We ran HSE06 hybrid DFT on the point defect Li_{Ge} in alpha-germanium monosulfide and found that its transition level above valence band (0/-1) is 0.05 eV and its transition level below conduction band (0/-1) is 1.64 eV.
We ran r2SCAN with HSE06 band edges on the point defect Hᵢ in tetragonal ZnLa₂BaO₅ (I4/mcm) and found that its transition level above valence band (+1/-1) is 3.29 eV and its transition level below conduction band (+1/-1) is 1.36 eV.
We ran r2SCAN with HSE06 band edges on the point defect Sn_{Bi} in triclinic Ta₃Bi₇O₁₈ (P1) (Wyckoff position 1a (0.9, 0.7, 0.41)) and found that its transition level above valence band (+1/-1) is 1.67 eV and its transition level below conduction band (+1/-1) is 2.00 eV.
When Be vacancy in BeAs2 (C2/c) (site 8f at 0.08 0.19 0.08) is calculated with r2SCAN with HSE06 band edges (remark: further charges may be stable), the transition level above valence band (0/-1) is 0.08 eV, the transition level below conduction band (0/-1) is 0.93 eV, the transition level above valence band (-1/-2) is 0.44 eV and the transition level below conduction band (-1/-2) is 0.57 eV.
When the point defect Hᵢ in rhombohedral InY₃O₆ (R3̄) is calculated with r2SCAN with HSE06 band edges, the transition level above valence band (+1/-1) is 3.60 eV and the transition level below conduction band (+1/-1) is 1.60 eV.
When the point defect Teᵢ in monoclinic Bi₂TeO₆ (P2₁/c) is calculated with r2SCAN with HSE06 band edges (remark: further charges may be stable), the transition level above valence band (+4/+2) is 2.14 eV, the transition level below conduction band (+4/+2) is 2.78 eV, the transition level above valence band (+2/+1) is 2.67 eV, the transition level below conduction band (+2/+1) is 2.25 eV, the transition level above valence band (+1/0) is 2.89 eV and the transition level below conduction band (+1/0) is 2.03 eV.
When the point defect v_{F} in cubic scandium trifluoride (ScF₃) (Pm3̄m) is calculated with r2SCAN with HSE06 band edges, the transition level above valence band (+1/0) is 6.99 eV, the transition level below conduction band (+1/0) is 1.81 eV, the transition level above valence band (0/-1) is 8.22 eV and the transition level below conduction band (0/-1) is 0.58 eV.
We ran r2SCAN with HSE06 band edges on the point defect Ge_{B} in orthorhombic BiBO (Wyckoff position 4a (0.0, 0.82, 0.08)) and found that its transition level above valence band (+1/-1) is 4.07 eV and its transition level below conduction band (+1/-1) is 1.30 eV.